Computed values

Gd2HfO5 (Cmcm) | hybrid DFT (HSE06) | thermal-conductivity-weighted median phonon mean free path at 300 K from HSE06 BTE calculations: 58.0 nm | relative contribution of four-phonon processes to the scattering of heat-carrying modes at 300 K, from the Boltzmann transport equation with HSE06: 4.8 %